DFT results

| Crystal | Space group | Theory | Remark | Result | experiment |
|---|---|---|---|---|---|
| GeRu$_{2}$O$_{7}$ | Fmmm | r2SCAN+rVV10 | - | theoretical density 4.94 g/cm3; energy above the lowest-energy combination of other phases 130 meV/atom; cohesion energy 4.93 eV/atom | - |
| ZrTiWS$_{7}$ | P1 | r2SCAN+rVV10 | - | theoretical density 4.56 g/cm3; energy above the lowest-energy combination of other phases 40 meV/atom; cohesion energy 5.35 eV/atom; density of states at the Fermi level 0.06 per eV per atom | - |
| amorphous Sb50Ga12Te38 | - | r2SCAN+rVV10 | a learned potential made the glass | mass per unit volume 5.88 g/cm3 | - |
| KLiMgTe$_{2}$ | I$\bar{4}$m2 | r2SCAN+rVV10 | - | theoretical density 3.56 g/cm3; energy above the lowest-energy combination of other phases -20 meV/atom; cohesion energy 3.07 eV/atom | - |
| Mn$_{2}$FeO$_{3}$ | I$\bar{4}$m2 | r2SCAN+U | - | theoretical density 4.57 g/cm3 | - |
| HoNiPb5 | Cmcm | r²SCAN | - | theoretical density 11.00 g/cm3; energy above the lowest-energy combination of other phases 80 meV/atom; density of states at the Fermi level 0.54 per eV per atom | - |
| SbTe$_{2}$ | P$\bar{3}$m1 | r2SCAN+rVV10 | elastically unstable | theoretical density 6.56 g/cm3 | - |
| a-Si$_{0.16}$Te$_{0.84}$ | - | r2SCAN+rVV10 | a learned potential made the glass | density (d) 5.121 g/cm3; Young's modulus of elasticity 18.598 GPa; average atomic coordination 2.460; bond length averaged over all bonds 2.684 Å; formation energy per atom 0.072 eV/atom | - |
| In$_{4}$Se | I4/m | r2SCAN+rVV10 | elastically unstable | theoretical density 7.03 g/cm3 | - |
| Cs$_{3}$Bi$_{7}$ | P2$_{1}$2$_{1}$2$_{1}$ | r2SCAN+rVV10 | - | theoretical density 6.92 g/cm3; cohesion energy 2.30 eV/atom | - |
| Sc$_{2}$Hf$_{2}$ZrN$_{5}$ | I4/mmm | r²SCAN | - | theoretical density 8.73 g/cm3; energy above the lowest-energy combination of other phases 28 meV/atom; cohesion energy 7.10 eV/atom; density of states at the Fermi level 0.23 per eV per atom | - |
| HfZr$_{4}$N$_{4}$ | I4/m | r²SCAN | - | theoretical density 8.29 g/cm3; energy above the lowest-energy combination of other phases 27 meV/atom; cohesion energy 7.11 eV/atom; density of states at the Fermi level 0.45 per eV per atom | - |
| Pd$_{3}$B$_{2}$ | R$\bar{3}$c | GGA-PBEsol | - | theoretical density 9.707 g/cm3; nearest-neighbor distance averaged over all atoms 2.113 Å; a-axis lattice constant 5.592 Å; c-axis length 12.92 Å; average Pd-site bond length (4 nearest neighbors) 2.164 Å | - |
| a-B$_{0.51}$Al$_{0.21}$Si$_{0.16}$Ca$_{0.12}$O$_{1.52}$ | - | r2SCAN+rVV10 | a learned potential made the glass | density (d) 2.348 g/cm3; Young's modulus of elasticity 53.203 GPa; average coordination number of the cations 3.841; bond length averaged over all bonds 1.713 Å; formation energy per atom -2.852 eV/atom | - |
| BaPdGe$_{2}$ | Pmmn | r²SCAN | - | theoretical density 6.66 g/cm3; energy above the lowest-energy combination of other phases 17 meV/atom; cohesion energy 4.14 eV/atom; density of states at the Fermi level 0.30 per eV per atom | - |
| SrFe$_{2}$SiO$_{5}$ | P2$_{1}$2$_{1}$2$_{1}$ | r2SCAN+U | - | theoretical density 4.33 g/cm3; energy above the lowest-energy combination of other phases 96 meV/atom | - |
| Bi5CN4 | I4/m | GGA-PBEsol | - | theoretical density 10.98 g/cm3 | - |
| HfCuGa | Pnma | r²SCAN | - | theoretical density 10.88 g/cm3; nearest-neighbor distance averaged over all atoms 2.541 Å; a-axis lattice constant 6.397 Å; unit-cell parameter b 4.120 Å; c-axis length 7.218 Å; average Ga-site bond length (9 nearest neighbors) 2.692 Å | - |
| SrLaMoTcO$_{6}$ | Pc | r2SCAN+U | - | theoretical density 6.64 g/cm3; energy above the lowest-energy combination of other phases -2 meV/atom | - |
| CsFeSiO$_{4}$ | P6$_{3}$ | r²SCAN | - | theoretical density 3.88 g/cm3; energy above the lowest-energy combination of other phases 13 meV/atom; cohesion energy 5.43 eV/atom | - |
| Ti$_{3}$Ru$_{4}$Cu | Pmmm | r²SCAN | - | theoretical density 9.122 g/cm3; nearest-neighbor distance averaged over all atoms 2.590 Å; a-axis lattice constant 3.097 Å; unit-cell parameter b 4.239 Å; c-axis length 8.476 Å; average Cu-site bond length (8 nearest neighbors) 2.623 Å | - |
| Gd5Fe2B6 | R-3m | r²SCAN | - | theoretical density 7.86 g/cm3 | - |
| a-Sn$_{0.78}$Si$_{0.22}$O$_{2}$ | - | r2SCAN+rVV10 | a learned potential made the glass | mass per unit volume 5.62 g/cm3 | - |
| CoRh$_{3}$Bi$_{4}$P$_{4}$ | P1 | r²SCAN | - | theoretical density 9.553 g/cm3; nearest-neighbor distance averaged over all atoms 2.414 Å; a-axis lattice constant 6.264 Å; unit-cell parameter b 6.332 Å; c-axis length 6.358 Å; average Bi-site bond length (4 nearest neighbors) 2.738 Å | - |
| BaYAlTiO$_{6}$ | Pc | r²SCAN | - | theoretical density 5.75 g/cm3; cohesion energy 6.58 eV/atom | - |
| HfTaNbC$_{2}$ | C2 | r²SCAN | - | theoretical density 11.48 g/cm3; nearest-neighbor distance averaged over all atoms 2.201 Å; mean interatomic distance between niobium and its 4 nearest neighbouring atoms 2.185 Å; mean interatomic distance between tantalum and its 4 nearest neighbouring atoms 2.179 Å | - |
| LiBiTeI2 | P3m1 | r2SCAN+rVV10 | - | theoretical density 5.45 g/cm3; energy above the lowest-energy combination of other phases 47 meV/atom; cohesion energy 2.66 eV/atom | - |
| Na$_{4}$MoSe$_{5}$ | P1 | r²SCAN | - | theoretical density 3.70 g/cm3; energy above the lowest-energy combination of other phases 52 meV/atom | - |
| Sr$_{3}$In$_{2}$P$_{4}$ | C2/c | r²SCAN | - | theoretical density 4.17 g/cm3; energy above the lowest-energy combination of other phases 15 meV/atom; cohesion energy 3.65 eV/atom | Sr3In2P4 (orthorhombic, Pnnm): density = 4.28 g/cm³ (X-ray density) |
| Nb$_{3}$IrAl$_{2}$ | P6/mmm | r²SCAN | - | theoretical density 8.83 g/cm3; energy above the lowest-energy combination of other phases 155 meV/atom; cohesion energy 6.04 eV/atom; density of states at the Fermi level 0.40 per eV per atom | - |
| Zr$_{2}$CoRh | P4/mmm | r²SCAN | - | theoretical density 8.351 g/cm3; nearest-neighbor distance averaged over all atoms 2.801 Å; a-axis lattice constant 3.258 Å; c-axis length 6.449 Å; average Co-site bond length (8 nearest neighbors) 2.791 Å | - |
| Hf6NiPt | Pm-3 | r²SCAN | - | theoretical density 14.36 g/cm3; nearest-neighbor distance averaged over all atoms 2.743 Å; a-axis lattice constant 5.350 Å; average Hf-site bond length (14 nearest neighbors) 3.109 Å | - |